O₇TaY₃ (P-1, #2), hole transport / r2SCAN+SOC / S (600 K, doping 1e+18 cm⁻³): 782 μV K⁻¹ / S (600 K, doping 1e+19 cm⁻³): 584 μV K⁻¹ / S (600 K, doping 1e+20 cm⁻³): 386 μV K⁻¹ / S (600 K, doping 1e+21 cm⁻³): 194 μV K⁻¹
Bi₂S₂Se (Immm, #71) / HSE06+SOC / ratio of electrical conductivity to relaxation time at 300 K without doping: 0.00077 ×10¹⁸ per Ω m s / ratio of electrical conductivity to relaxation time at 600 K without doping: 0.12 ×10¹⁸ per Ω m s / ratio of electrical conductivity to relaxation time at 900 K without doping: 0.88 ×10¹⁸ per Ω m s